## Ir₃PtSn₈ [No. 221]
DFT (LDA) results
remark: doubtful: it includes the strain energy of another functional's geometry
mixing energy relative to PtSn₂ and IrSn₂ in the Fm-3m structure: -20.89 meV/atom